First-principles data

According to r2SCAN meta-GGA, Ag2CaPbBr6 (R3) has a volume of the unit cell (hexagonal axes, 30 atoms) of 927.2 Å³ and a volume per atom of 30.91 Å³.